Computed values

Ag2Cd3Sn (space group C2/m) / PBEsol / unit-cell volume (Z = 2) 240.3 Å³
hexagonal molybdenum phosphide / PBE / cell volume (2 atoms) 29.04 Å³
NbRh2Zn (space group Fm-3m) / r2SCAN / unit cell volume (16 atoms) 234.7 Å³ / volume per atom 14.67 Å³
Sc3Sb2Se (space group P-3m1) / r2SCAN / unit-cell volume 142.2 Å³ / number of formula units Z 1
barium zinc pyrophosphate (space group P-1) / HSE06+D3 / cell volume (22 atoms) 280.3 Å³
Ba3Zn2Al2 (space group Pbcm) / r2SCAN / unit cell volume (28 atoms) 873.9 Å³ / volume per atom 31.21 Å³
InAlAsBi (space group Cm) / r2SCAN+rVV10 / conventional cell volume (8 atoms) 238.9 Å³
FePdF5 (space group C2) / r2SCAN+U / cell volume V (28 atoms) 360.6 Å³ / volume per atom 12.88 Å³
Zr5TiN6 (space group P-3m1) / PET-OMAD-S (machine-learned potential) / unit cell volume (12 atoms) 136.5 Å³
ordered Hf0.5Zr0.5Se1.5Te0.5 (space group P3m1) / rVV10 / unit cell volume (6 atoms) 163.4 Å³
K2BC3N3 (space group Fdd2) / r2SCAN / unit cell volume 1279 Å³ / number of formula units Z 8
body-centered cubic gold / MACE-MPA-0 (machine-learned potential) / unit-cell volume (2 atoms) 36.42 Å³
Sr2LuAgF8 (space group I4/mmm) / r2SCAN+D3(BJ)-ATM / conventional cell volume 356.6 Å³ / number of atoms in the cell 24 / volume per atom 14.86 Å³
RbGdZnO3 (space group Cmcm) / r2SCAN / conventional cell volume 419.3 Å³ / number of atoms in the cell 24
Ba4SbTe2Br (space group I4/mmm) / r2SCAN / cell volume V (Z = 2) 692.7 Å³
ScRhPt2 (space group C2/m) / PBEsol / conventional cell volume (Z = 2) 120.7 Å³
La2PtAlSi2 (space group Imm2) / PBE / unit cell volume 273.1 Å³ / number of atoms in the cell 12
2H-molybdenum sulfide selenide (space group P6_3mc) / r2SCAN+rVV10 / unit cell volume (Z = 2) 115.6 Å³
rock-salt VC (space group Fm-3m) / PET-OMAD-S (machine-learned potential) / cell volume V (8 atoms) 69.76 Å³ / volume per atom 8.720 Å³
ordered Sr2PtCd3Al0.5Ga3.5 (space group I-42m) / HSE06 / conventional cell volume (40 atoms) 923.0 Å³ / volume per atom 23.07 Å³
ordered Hf0.5Ti0.5SiO4 (space group I-4m2) / LDA / volume of the unit cell 241.6 Å³ / number of atoms in the cell 24
defect chalcopyrite zinc thiogallate / LAK / cell volume V 304.4 Å³ / number of formula units Z 2
La2RhSi (space group Amm2) / r2SCAN / cell volume V (Z = 2) 200.8 Å³
boron phosphate (space group Pc) / PBE / cell volume (Z = 2) 131.0 Å³ / volume per atom 10.92 Å³